r2SCAN predicts that BaCaCu2Zn2 (space group P-3m1) has a CIE 1976 lightness of 86, a color coordinate a* of -5, a CIE 1976 b* coordinate of 3 and a colour coordinate C* (CIELAB) of 6.
r2SCAN gives LaRu2GeAs (space group I4mm) a N(EF) of 0.46 per eV per atom.
r2SCAN predicts that Sr4AgAu3P2Sb2 (space group Imm2) has a mass density of 7.239 g/cc, an average nearest-neighbor distance ⟨dNN⟩ of 2.859 Å, a cell parameter a of 4.567 Å, a lattice constant b of 17.22 Å, a c-axis lattice parameter of 7.903 Å and a mean interatomic distance between silver and its 3 nearest neighbouring atoms of 2.630 Å.
r2SCAN predicts that Cu2In2Se3S (space group C2) has an average phonon frequency ⟨ω⟩ of 149 1/cm, a Debye temperature θD from the average phonon frequency of 285 K, a maximum phonon gap width Δω_max of 57 1/cm, an E_ZPE of 27.7 meV atom⁻¹ and a constant-volume specific heat capacity at 298 K of 0.302 kJ/(kg K).
r2SCAN predicts that Hf on Si's site next to Mg on Si's site in alpha-quartz SiO2 (space group P3221) has a (2-/1-) CTL above the VBM of 2.81 eV.
r2SCAN+rVV10 gives BaAu2SbAs (001) (space group P2_1/m) (outermost layer a half layer of Au, subsurface Sb) an E_surf of 0.80 J m-2.
r2SCAN predicts that MgBeSe2 (space group I-42d) has a linear pressure coefficient of Eg of -41.7 meV/GPa, a computed volumetric deformation potential of the energy gap of 2.59 eV, a computed dE_g^dir/d ln V of 2.59 eV and a hydrostatic bulk modulus of 62.3 GPa.
r2SCAN+rVV10 predicts that KTlIn2Cl4 (space group P2/m) has an energy above hull (E_hull) of 86 meV atom⁻¹, an atomization energy per atom of 3.05 eV/atom, a mass density of 4.05 g/cc and a formation enthalpy with spin-orbit coupling of -1.294 eV/atom.
r2SCAN+U gives Li4Cu3MnO8 (space group R-3m) an electric field gradient Vzz at Cu of 5.95 ×10²¹ V/m², a η of the EFG at Cu of 0.00, a Cu quadrupolar coupling constant CQ (absolute value) of 31.7 MHz, a highest pure quadrupole resonance frequency of copper of 15.8 MHz, an electric field gradient Vzz at Mn of 0.13 ×10²¹ V/m² and a η of the EFG at Mn of 0.00.
r2SCAN+rVV10 with HSE06 band edges gives a Dy atom occupying a Cd lattice site in Cd3SeS2 (space group Fdd2) (site multiplicity 16, Wyckoff letter b, coordinates 0.0, 0.25, 0) (remark: 4f levels left out) a (0/1+) CTL above the VBM of 1.87 eV and a (0/1+) CTL below the CBM of 0.02 eV.
HSE06 + spin-orbit coupling predicts that holes in BiInF6 (space group R-3) has a thermoelectric power (TEP) at 600 K with doping of 1e+18 per cubic centimetre of 760 μV/K, a thermoelectric power (TEP) at 600 K with doping of 1e+19 per cubic centimetre of 561 μV/K, a thermoelectric power (TEP) at 600 K with doping of 1e+20 per cubic centimetre of 364 μV/K and a thermoelectric power (TEP) at 600 K with doping of 1e+21 per cubic centimetre of 168 μV/K.
r2SCAN predicts that Ba2Pt6AlGe (space group C2/m) has a DOS(EF) (with SOC) of 0.38 per eV per atom.